## In$_{3}$Zn$_{2}$Li$_{2}$P$_{5}$ (#119)
DD-r²SCANH with spin-orbit coupling results
DD-r2SCANH minimum direct gap minus fundamental gap: 0.00 eV

## Ti$_{2}$GeO$_{6}$ (#136)
DD-r²SCANH with spin-orbit coupling results
DD-r2SCANH minimum direct gap minus fundamental gap: 0.00 eV

## rhombohedral KIO$_{3}$
DD-r²SCANH with spin-orbit coupling results
DD-r2SCANH minimum direct gap minus fundamental gap: 0.00 eV

## B1 BaO
DD-r²SCANH with spin-orbit coupling results
DD-r2SCANH minimum direct gap minus fundamental gap: 0.00 eV

## K$_{2}$SiAs$_{2}$ (#72)
DD-r²SCANH with spin-orbit coupling results
DD-r2SCANH minimum direct gap minus fundamental gap: 0.33 eV

## La$_{3}$TlK$_{2}$Se$_{6}$ (#12)
DD-r²SCANH with spin-orbit coupling results
DD-r2SCANH minimum direct gap minus fundamental gap: 0.30 eV

## Cs3RbAl4Cl16 (Pm)
DD-r²SCANH with spin-orbit coupling results
DD-r2SCANH minimum direct gap minus fundamental gap: 0.00 eV

## TeCl$_{4}$ (#33)
DD-r²SCANH with spin-orbit coupling results
DD-r2SCANH minimum direct gap minus fundamental gap: 0.20 eV